First-principles data

Zn₈Al (space group I4/mmm, tetragonal); DFT-r2SCAN; per-atom electron population of the occupied Zn(3d) states: 10; barycentre of the filled part of the Zn 3d band referenced to the Fermi energy: -7.91 eV; per-atom electron population of the occupied Al(3p) states: 3.4; barycentre of the filled part of the Al 3p band referenced to the Fermi energy: -4.31 eV
Pd₂PtSe₆ (space group C2/m, monoclinic); r2SCAN+rVV10; per-atom electron population of the occupied Pd(4d) states: 8.7; barycentre of the filled part of the Pd 4d band referenced to the Fermi energy: -4.26 eV; per-atom electron population of the occupied Pt(5d) states: 8.4; barycentre of the filled part of the Pt 5d band referenced to the Fermi energy: -4.32 eV; per-atom electron population of the occupied Se(4p) states: 4.3; barycentre of the filled part of the Se 4p band referenced to the Fermi energy: -3.42 eV
RbCr₂RhO₈ (space group C2/m, monoclinic); DFT-r2SCAN; per-atom electron population of the occupied O(2p) states: 4.7; occupied O 2p band center relative to the valence band maximum: -3.69 eV
ScTiNi₄Ga₂ (space group P-6m2, hexagonal); DFT-r2SCAN; per-atom electron population of the occupied Sc(3d) states: 1.9; barycentre of the filled part of the Sc 3d band referenced to the Fermi energy: -2.05 eV; per-atom electron population of the occupied Ti(3d) states: 2.8; barycentre of the filled part of the Ti 3d band referenced to the Fermi energy: -2.02 eV; per-atom electron population of the occupied Ni(3d) states: 8.8; barycentre of the filled part of the Ni 3d band referenced to the Fermi energy: -2.03 eV
YbHCl (space group P4/nmm, tetragonal); DFT-r2SCAN; per-atom electron population of the occupied Yb(5d) states: 1.2; occupied Yb 5d band center relative to the valence band maximum: -5.72 eV; per-atom electron population of the occupied Yb(4f) states: 13.9; occupied Yb 4f band center relative to the valence band maximum: -0.09 eV; per-atom electron population of the occupied H(1s) states: 1.1; occupied H 1s band center relative to the valence band maximum: -5.01 eV
Y3Rh5Ga2 (space group P4/mbm); DFT-r2SCAN; per-atom electron population of the occupied Y(4d) states: 1.9; barycentre of the filled part of the Y 4d band referenced to the Fermi energy: -2.32 eV; per-atom electron population of the occupied Rh(4d) states: 8.4; barycentre of the filled part of the Rh 4d band referenced to the Fermi energy: -2.32 eV; per-atom electron population of the occupied Ga(4s) states: 1.1; barycentre of the filled part of the Ga 4s band referenced to the Fermi energy: -7.40 eV
CuMn₂Ti₃(PO₄)₆ (space group P1, triclinic); r2SCAN+U; per-atom electron population of the occupied Cu(3d) states: 9.1; occupied Cu 3d band center relative to the valence band maximum: -2.27 eV; per-atom electron population of the occupied Mn(3d) states: 5.1; occupied Mn 3d band center relative to the valence band maximum: -3.11 eV; per-atom electron population of the occupied Ti(3d) states: 1.9; occupied Ti 3d band center relative to the valence band maximum: -5.68 eV
delta-BiB₃O₆; DFT-r2SCAN; per-atom electron population of the occupied O(2p) states: 4.9; occupied O 2p band center relative to the valence band maximum: -3.61 eV
Y₄Bi₂PSe (space group P2/m, monoclinic); r2SCAN+rVV10; per-atom electron population of the occupied Y(4d) states: 2.0; per-atom electron population of the occupied Bi(6s) states: 1.6; barycentre of the filled part of the Bi 6s band referenced to the Fermi energy: -11.16 eV; per-atom electron population of the occupied Bi(6p) states: 3.8; barycentre of the filled part of the Bi 6p band referenced to the Fermi energy: -2.55 eV; per-atom electron population of the occupied P(3p) states: 4.0
Sc₄MgAgIn₂ (space group R-3m, rhombohedral); DFT-r2SCAN; per-atom electron population of the occupied Sc(3d) states: 1.9; barycentre of the filled part of the Sc 3d band referenced to the Fermi energy: -1.55 eV; per-atom electron population of the occupied Ag(4d) states: 9.7; barycentre of the filled part of the Ag 4d band referenced to the Fermi energy: -5.28 eV; per-atom electron population of the occupied In(5s) states: 1.3; barycentre of the filled part of the In 5s band referenced to the Fermi energy: -6.13 eV
Zr₂RhCu (space group Amm2, orthorhombic); DFT-r2SCAN; per-atom electron population of the occupied Zr(4d) states: 3.0; barycentre of the filled part of the Zr 4d band referenced to the Fermi energy: -2.29 eV; per-atom electron population of the occupied Rh(4d) states: 8.3; barycentre of the filled part of the Rh 4d band referenced to the Fermi energy: -3.14 eV; per-atom electron population of the occupied Cu(3d) states: 9.6; barycentre of the filled part of the Cu 3d band referenced to the Fermi energy: -3.74 eV
TiCuSn (space group P6₃/mmc, hexagonal); DFT-r2SCAN; per-atom electron population of the occupied Sn(5p) states: 3.3; barycentre of the filled part of the Sn 5p band referenced to the Fermi energy: -3.65 eV
CePd₃As₂ (space group C2/m, monoclinic); DFT-r2SCAN; per-atom electron population of the occupied Ce(5d) states: 2.1; barycentre of the filled part of the Ce 5d band referenced to the Fermi energy: -2.98 eV; per-atom electron population of the occupied Ce(4f) states: 1.2; barycentre of the filled part of the Ce 4f band referenced to the Fermi energy: -0.51 eV; per-atom electron population of the occupied Pd(4d) states: 9.2; barycentre of the filled part of the Pd 4d band referenced to the Fermi energy: -3.37 eV
Mg₂FeNbO₆ (space group R3, rhombohedral); r2SCAN+U; per-atom electron population of the occupied Fe(3d) states: 5.6; occupied Fe 3d band center relative to the valence band maximum: -5.47 eV; per-atom electron population of the occupied Nb(4d) states: 2.5; occupied Nb 4d band center relative to the valence band maximum: -3.92 eV; per-atom electron population of the occupied O(2p) states: 5.2; occupied O 2p band center relative to the valence band maximum: -2.41 eV
K₂Sr₂PuO₆ (space group C2/m, monoclinic); r2SCAN+U; per-atom electron population of the occupied K(3p) states: 6.0; occupied K 3p band center relative to the valence band maximum: -13.24 eV; per-atom electron population of the occupied Pu(6d) states: 1.6; occupied Pu 6d band center relative to the valence band maximum: -3.31 eV; per-atom electron population of the occupied Pu(5f) states: 4.7; occupied Pu 5f band center relative to the valence band maximum: -2.05 eV
La2GaAl7 (space group P-4m2); DFT-r2SCAN; per-atom electron population of the occupied Ga(4p) states: 2.1; barycentre of the filled part of the Ga 4p band referenced to the Fermi energy: -3.72 eV; per-atom electron population of the occupied Al(3p) states: 2.1; barycentre of the filled part of the Al 3p band referenced to the Fermi energy: -3.52 eV
Ba₂Zn₂Si₃ (space group Cmcm, orthorhombic); DFT-r2SCAN; per-atom electron population of the occupied Ba(5p) states: 6.0; barycentre of the filled part of the Ba 5p band referenced to the Fermi energy: -13.68 eV; per-atom electron population of the occupied Zn(3d) states: 10; barycentre of the filled part of the Zn 3d band referenced to the Fermi energy: -7.73 eV; per-atom electron population of the occupied Si(3p) states: 3.7; barycentre of the filled part of the Si 3p band referenced to the Fermi energy: -2.74 eV
CsNi(SeO₄)₂ (space group R-3, rhombohedral); r2SCAN+U; per-atom electron population of the occupied Cs(5p) states: 6.0; occupied Cs 5p band center relative to the valence band maximum: -5.40 eV; per-atom electron population of the occupied Ni(3d) states: 8.0; occupied Ni 3d band center relative to the valence band maximum: -3.10 eV; per-atom electron population of the occupied Se(4p) states: 1.4; occupied Se 4p band center relative to the valence band maximum: -5.37 eV
Ba₂AgO₂Cl₂ (space group I4/mmm, tetragonal); DFT-r2SCAN; per-atom electron population of the occupied Ag(4d) states: 9.4; barycentre of the filled part of the Ag 4d band referenced to the Fermi energy: -3.84 eV; per-atom electron population of the occupied Ba(5p) states: 5.9; barycentre of the filled part of the Ba 5p band referenced to the Fermi energy: -12.16 eV; per-atom electron population of the occupied O(2p) states: 5.2; barycentre of the filled part of the O 2p band referenced to the Fermi energy: -2.50 eV
Ba3Fe2PdO9 (space group P-3m1); r2SCAN+U; per-atom electron population of the occupied Ba(5p) states: 5.9; barycentre of the filled part of the Ba 5p band referenced to the Fermi energy: -9.97 eV; per-atom electron population of the occupied Fe(3d) states: 5.7; barycentre of the filled part of the Fe 3d band referenced to the Fermi energy: -5.71 eV; per-atom electron population of the occupied Pd(4d) states: 7.8; barycentre of the filled part of the Pd 4d band referenced to the Fermi energy: -3.86 eV
Pd₂RhTe₂ (space group Ibam, orthorhombic); DFT-r2SCAN; per-atom electron population of the occupied Pd(4d) states: 9.3; barycentre of the filled part of the Pd 4d band referenced to the Fermi energy: -2.95 eV; per-atom electron population of the occupied Rh(4d) states: 8.3; barycentre of the filled part of the Rh 4d band referenced to the Fermi energy: -2.98 eV; per-atom electron population of the occupied Te(5s) states: 1.8; barycentre of the filled part of the Te 5s band referenced to the Fermi energy: -12.40 eV
IrAg₂Ga₈ (space group C2/m, monoclinic); DFT-r2SCAN; per-atom electron population of the occupied Ga(4p) states: 2.0; barycentre of the filled part of the Ga 4p band referenced to the Fermi energy: -4.13 eV
C24H22FeN4O2 (space group P-1); r2SCAN+rVV10; per-atom electron population of the occupied C(2p) states: 2.8; occupied C 2p band center relative to the valence band maximum: -5.55 eV; per-atom electron population of the occupied O(2p) states: 4.7; occupied O 2p band center relative to the valence band maximum: -3.34 eV
C₇H₇IO (space group Pca2₁, orthorhombic); r2SCAN+rVV10; per-atom electron population of the occupied C(2p) states: 2.8; occupied C 2p band center relative to the valence band maximum: -5.09 eV; per-atom electron population of the occupied H(1s) states: 0.7; occupied H 1s band center relative to the valence band maximum: -5.85 eV; per-atom electron population of the occupied O(2p) states: 4.2; occupied O 2p band center relative to the valence band maximum: -4.81 eV